Calculated properties

Sc3Cu2Ge4 in C2/m by r2SCAN meta-GGA → colour CIELAB (L*) 77, colour CIELAB (a*) -1, colour CIELAB (b*) 2, colour CIELAB (C*) 2
Mg6AgAu5 in Cmmm by r2SCAN meta-GGA → colour CIELAB (L*) 95, colour CIELAB (a*) -1, colour CIELAB (b*) 0.00, colour CIELAB (C*) 1
Ca3Pt4Cd8 in Fm-3m by r2SCAN meta-GGA → colour CIELAB (L*) 83, colour CIELAB (a*) -1, colour CIELAB (b*) 16, colour CIELAB (C*) 16
Sc2InAl in P4/mmm by r2SCAN meta-GGA → colour CIELAB (L*) 75, colour CIELAB (a*) 1, colour CIELAB (b*) -1, colour CIELAB (C*) 2
MoPt2Ge2Si in Pmc21 by r2SCAN meta-GGA → colour CIELAB (L*) 73, colour CIELAB (a*) 1, colour CIELAB (b*) 0.00, colour CIELAB (C*) 1
Er3Ag3Ga8 in Immm by r2SCAN meta-GGA → colour CIELAB (L*) 82, colour CIELAB (a*) 0.00, colour CIELAB (b*) 0.00, colour CIELAB (C*) 0.00
PtAuZn2 in Pmmm by r2SCAN meta-GGA → colour CIELAB (L*) 80, colour CIELAB (a*) 2, colour CIELAB (b*) 10, colour CIELAB (C*) 11
Cs3Ag2CaCl9 in P-3m1 by r2SCAN+rVV10 → colour CIELAB (L*) 40, colour CIELAB (a*) 12, colour CIELAB (b*) 40, colour CIELAB (C*) 42
Mg2Rh5Ge in Pbam by r2SCAN meta-GGA → colour CIELAB (L*) 82, colour CIELAB (a*) 1, colour CIELAB (b*) 0.00, colour CIELAB (C*) 1
Sr2AuIn2 in Amm2 by r2SCAN meta-GGA → colour CIELAB (L*) 73, colour CIELAB (a*) 9, colour CIELAB (b*) 2, colour CIELAB (C*) 9
Nd4Sb3 in I-43d by r2SCAN+rVV10 → colour CIELAB (L*) 65, colour CIELAB (a*) 5, colour CIELAB (b*) -4, colour CIELAB (C*) 7
Pd2Pt3Ga8 in Cmmm by r2SCAN meta-GGA → colour CIELAB (L*) 80, colour CIELAB (a*) 2, colour CIELAB (b*) 7, colour CIELAB (C*) 7
Ta4CoSi in P4/mcc by r2SCAN meta-GGA → colour CIELAB (L*) 78, colour CIELAB (a*) 0.00, colour CIELAB (b*) -1, colour CIELAB (C*) 1
ordered SrPt2Sn1.5Si0.5 in P-4m2 by r2SCAN meta-GGA → colour CIELAB (L*) 83, colour CIELAB (a*) -2, colour CIELAB (b*) 14, colour CIELAB (C*) 14
ScNb2Ru3 in P4/mmm by r2SCAN meta-GGA → colour CIELAB (L*) 79, colour CIELAB (a*) 1, colour CIELAB (b*) -1, colour CIELAB (C*) 1
Sc2AgAl2 in P4/mbm by r2SCAN meta-GGA → colour CIELAB (L*) 77, colour CIELAB (a*) -4, colour CIELAB (b*) 0.00, colour CIELAB (C*) 4
Y6Si2AsS3 in C2/m by r2SCAN meta-GGA → colour CIELAB (L*) 64, colour CIELAB (a*) 2, colour CIELAB (b*) 2, colour CIELAB (C*) 3
Y2RhPd in Fm-3m by r2SCAN meta-GGA → colour CIELAB (L*) 74, colour CIELAB (a*) 3, colour CIELAB (b*) 11, colour CIELAB (C*) 11
AuCu3-type YbSn3 by r2SCAN meta-GGA → colour CIELAB (L*) 92, colour CIELAB (a*) -2, colour CIELAB (b*) 2, colour CIELAB (C*) 3
ScNi3C in Pm-3m by r2SCAN meta-GGA → colour CIELAB (L*) 70, colour CIELAB (a*) 0.00, colour CIELAB (b*) 1, colour CIELAB (C*) 1
HoMoC2 in Pnma by r2SCAN meta-GGA → colour CIELAB (L*) 75, colour CIELAB (a*) 2, colour CIELAB (b*) 1, colour CIELAB (C*) 3
YZnAl3 in I4mm by r2SCAN meta-GGA → colour CIELAB (L*) 81, colour CIELAB (a*) 0.00, colour CIELAB (b*) 0.00, colour CIELAB (C*) 1
Zr2Au3Ga in Fmmm by r2SCAN meta-GGA → colour CIELAB (L*) 82, colour CIELAB (a*) -1, colour CIELAB (b*) 4, colour CIELAB (C*) 5
Y3Au7Si4 in C2/m by r2SCAN meta-GGA → colour CIELAB (L*) 79, colour CIELAB (a*) -1, colour CIELAB (b*) 2, colour CIELAB (C*) 2
MgPtSi in Pnma by r2SCAN meta-GGA → colour CIELAB (L*) 81, colour CIELAB (a*) 3, colour CIELAB (b*) 10, colour CIELAB (C*) 10
RuPd3As2 in Ibam by r2SCAN meta-GGA → colour CIELAB (L*) 77, colour CIELAB (a*) 1, colour CIELAB (b*) 3, colour CIELAB (C*) 4
Ba4PtAu2 in C2/m by r2SCAN meta-GGA → colour CIELAB (L*) 75, colour CIELAB (a*) -3, colour CIELAB (b*) 47, colour CIELAB (C*) 47
Sc3Mg3PdGe2 in P-62m by r2SCAN meta-GGA → colour CIELAB (L*) 76, colour CIELAB (a*) -2, colour CIELAB (b*) -4, colour CIELAB (C*) 4
YPd3Au3 in R-3 by r2SCAN meta-GGA → colour CIELAB (L*) 79, colour CIELAB (a*) -1, colour CIELAB (b*) 6, colour CIELAB (C*) 6
Ta2FeB2 in Cmmm by r2SCAN meta-GGA → colour CIELAB (L*) 77, colour CIELAB (a*) 1, colour CIELAB (b*) 3, colour CIELAB (C*) 3
Ca4Pd3Ag2 in C2/m by r2SCAN meta-GGA → colour CIELAB (L*) 80, colour CIELAB (a*) 0.00, colour CIELAB (b*) 13, colour CIELAB (C*) 13
Hf3Pt12Zn in P4/mmm by r2SCAN meta-GGA → colour CIELAB (L*) 81, colour CIELAB (a*) 3, colour CIELAB (b*) 0.00, colour CIELAB (C*) 3